zirconium disulfide (P2$_{1}$/m) by PBEsol => unit cell volume (6 atoms) 117.8 Å³
GaInSc$_{4}$N$_{2}$ (P$\bar{6}$m2) by PBEsol => unit cell volume (8 atoms) 128.5 Å³